First-principles data

Cu2CdSnS4 (Pmn21), Sb on Sn's site | r2SCAN with HSE06 band edges | unpaired electron count at charge +1 0.00 | unpaired electron count at charge 0 1 | unpaired electron count at charge -1 0.00